DFT results

| compound | symmetry | method | result |
|---|---|---|---|
| MnAsO4 | P2_1/c | r2SCAN+U | cell volume V (Z = 4) 289.0 Å³ |
| Au2AsPSe8 | C2 | r2SCAN | conventional cell volume (24 atoms) 661.3 Å³ |
| Pb2Be4O7 | P63mc | PBEsol | cell volume (26 atoms) 252.7 Å³ |
| SrMg | Pm-3m | r2SCAN+D3(BJ) | unit cell volume 72.40 Å³; number of atoms in the cell 2 |
| Ca2YScS4 | P2/m | r2SCAN | unit-cell volume 167.8 Å³; number of atoms in the cell 8 |
| ScHf2N | Immm | r2SCAN | unit-cell volume (8 atoms) 140.3 Å³ |
| Sb8Te3S9 | P-1 | HSE06+D3 | unit cell volume 986.4 Å³; number of atoms in the cell 40 |
| CoAg4 | P-1 | PET-OMat-S (machine-learned potential) | volume of the unit cell 83.08 Å³; number of atoms in the cell 5 |
| YPd2Al | P63/mmc | PET-MAD-S 1.6 (machine-learned potential) | cell volume (Z = 2) 150.0 Å³ |
| Ta4Pt5Ge5 | I-4 | r2SCAN | cell volume 540.1 Å³; number of atoms in the cell 28 |
| Rb2MgH4 | I4/mmm | r2SCAN | unit-cell volume 242.2 Å³; number of formula units Z 2 |
| Be5Ti | P6/mmm | rMS-RPBEl | cell volume 57.81 Å³; number of formula units Z 1; volume per atom 9.635 Å³ |
| MoPt2-type VPt2 | Immm | r2SCAN0 | unit cell volume (Z = 2) 88.20 Å³ |
| SiO2 | P21 | PET-OMAD-S (machine-learned potential) | unit cell volume (Z = 4) 184.0 Å³ |
| Cs2Pb2Cl3Br3 | Pmmm | PBEsol | cell volume 379.5 Å³; number of atoms in the cell 10 |
| MnRu3Ge8 | P4/mmm | r2SCAN | volume of the conventional unit cell 194.8 Å³; number of atoms in the cell 12 |
| CsSrAs | P4/nmm | PET-OMAD-S (machine-learned potential) | cell volume V (6 atoms) 238.8 Å³; volume per atom 39.80 Å³ |
| Sc2InAl2N5 | Immm | PBEsol | unit cell volume 209.5 Å³; number of formula units Z 2 |
| Sc(SeO3)(OH) | P-1 | r2SCAN | unit cell volume (Z = 4) 353.6 Å³ |
| Pd2CuAl3 | P4/mmm | PBEsol | volume of the conventional unit cell (Z = 1) 82.59 Å³; volume per atom 13.77 Å³ |
| RbTl3I4 | Cmmm | HSE06 | unit cell volume (16 atoms) 744.4 Å³ |
| SrPtH4 | I4/mcm | r2SCAN+rVV10 | cell volume V (Z = 4) 290.4 Å³ |
| Hf2TiMoSi4 | Pmmm | PBE | conventional cell volume 128.3 Å³; number of atoms in the cell 8 |
| Ge5S3Se2 | R-3m | PBEsol0 | volume of the conventional unit cell (hexagonal axes) 598.7 Å³; number of formula units Z 3; volume per atom 19.96 Å³ |
| Li2TaSbO6 | R3 | PBEsol | unit cell volume (hexagonal axes) 313.0 Å³; number of atoms in the cell 30; volume per atom 10.43 Å³ |
| gamma-GaSe | R3m | rev-vdW-DF2 | unit cell volume (hexagonal axes) 298.5 Å³; number of formula units Z 6 |
| MgMo5Se8 | F-43m | vdW-DF3-opt1 | unit cell volume 1194 Å³; number of atoms in the cell 56; volume per atom 21.33 Å³ |
| Ti3V2N4 | C2/m | r2SCAN | unit cell volume (18 atoms) 179.5 Å³; volume per atom 9.970 Å³ |
| B11 ZrAg | P4/nmm | rev-vdW-DF2 | unit-cell volume 80.09 Å³; number of formula units Z 2; volume per atom 20.02 Å³ |
| Sb2S3 | C2/m | PBE+D3(BJ) | conventional cell volume 476.5 Å³; number of atoms in the cell 20 |
| SnPbGe3Si3 | Pm | HSE12s | cell volume 198.5 Å³; number of atoms in the cell 8 |
| YOF | Fddd | r2SCAN | volume of the unit cell (48 atoms) 690.2 Å³ |